Compound & Symmetry & observed & Method & Result \\
\hline
hexagonal CaRh6Si3As & P-6m2, #187 & - & r2SCAN meta-GGA & share of the positive part of the expansion at 300 K that modes with a negative Grüneisen parameter cancel, by r2SCAN 0.00 %; mean linear thermal expansion at 300 K in the full quasi-harmonic approximation by r2SCAN 9.1 10⁻⁶/K \\
orthorhombic NaSrCu & Cmcm, #63 & - & r2SCAN meta-GGA & share of the positive part of the expansion at 300 K that modes with a negative Grüneisen parameter cancel, by r2SCAN 1 %; mean linear thermal expansion at 300 K in the full quasi-harmonic approximation by r2SCAN 37.0 10⁻⁶/K; product of Young's modulus and the square of r2SCAN's mean linear expansion at 300 K 19.7 J/(m³ K²) \\
tetragonal CaScPd2 & P4/mmm, #123 & - & r2SCAN meta-GGA & share of the positive part of the expansion at 300 K that modes with a negative Grüneisen parameter cancel, by r2SCAN 0.00 %; mean linear thermal expansion at 300 K in the full quasi-harmonic approximation by r2SCAN 17.1 10⁻⁶/K \\
B3 AlP & - & linear thermal expansion coefficient = 4.5 10⁻⁶/K (zinc blende) & r2SCAN meta-GGA & share of the positive part of the expansion at 300 K that modes with a negative Grüneisen parameter cancel, by r2SCAN 27 %; mean linear thermal expansion at 300 K in the full quasi-harmonic approximation by r2SCAN 3.5 10⁻⁶/K \\
rhombohedral NiSn(BO3)2 & R-3, #148 & - & r2SCAN meta-GGA & share of the positive part of the expansion at 300 K that modes with a negative Grüneisen parameter cancel, by r2SCAN 0.00 %; mean linear thermal expansion at 300 K in the full quasi-harmonic approximation by r2SCAN 6.2 10⁻⁶/K; adiabatic warming under pressure at 300 K by r2SCAN 2.02 K/GPa \\